Simulation summary

Task: estimate the r2SCAN result for CeFN (space group P4/nmm) (at 300 K).
Answer: force from third-order IFCs as % of that from second-order IFCs at classical thermal displacements 12, percentage of the inverse lifetime of heat-carrying phonons due to four-phonon collisions 7 and tunnelling contribution as a percentage of thermal conductivity 3